Computed values

| formula | symmetry | functional | total-energy difference E − E(ordered I4̄2m) [meV per atom] |
|---|---|---|---|
| MgLi₂SiS₄ | Aem2 | PBEsol | 150.4 |